Computed values

crystal & space group & method & remark & result \\
\hline
AgNiPd2O6 & C2/m, no. 12 & r2SCAN+U & - & mean phonon frequency 364 cm-1; Debye temperature θ_D from the average phonon frequency 699 K; maximum phonon gap width Δω_max 31 cm-1; zero-point vibrational energy 67.8 meV/atom; constant-volume specific heat capacity at 298 K 0.396 J/g·K \\
NaPb2PuCl8 & P2/m, no. 10 & r2SCAN+U & - & nearest-neighbour Pu–Cl distance 2.73 Å; nearest-neighbour Pb–Cl distance 2.80 Å; nearest-neighbour Na–Cl distance 2.82 Å \\
AuSeO3 & P-1, no. 2 & r2SCAN + SOC & - & energy separation of the spin-split valence bands 0.00 meV; α (VB spin splitting) 0.00 eV Å; conduction band spin-splitting energy 0.00 meV; spin-splitting parameter α of the conduction band 0.00 eV Å \\
Sr3Rh4Cu2 & C2/m & r²SCAN & metallic, and in good metals electrons carry most of the heat & K/G 2.63; v_l 4.16 km s⁻¹; transverse elastic wave velocity v_t 2.09 km s⁻¹; average sound velocity 2.34 km s⁻¹; characteristic Debye temperature Θ 250 K; minimum lattice thermal conductivity 0.60 W/mK \\